At the r2SCAN+rVV10 level, Ti2CN4 (space group P-1) shows a unit cell volume (Z = 10) of 869.4 Å³ and a volume per atom of 12.42 Å³. At the PET-OMat-S (machine-learned potential) level, Ag2In2SSe3 (space group C2) shows a unit cell volume of 447.3 Å³ and a number of formula units Z of 2.